| Formula | Symmetry | Theory | Electrons per atom (filled shells, Rb 4p) | Band centre from the valence band top (filled shells, Rb 4p) [eV] | Electrons per atom (filled shells, Y 4d) | Electrons per atom (filled shells, P 3p) | Electrons per atom (filled shells, S 3p) | Band centre from the valence band top (filled shells, S 3p) [eV] |
|---|---|---|---|---|---|---|---|---|
| monoclinic Rb2YP2S7 | No. 5 | r2SCAN+rVV10 | 6.0 | -10.08 | 1.7 | 2.9 | 4.7 | -2.18 |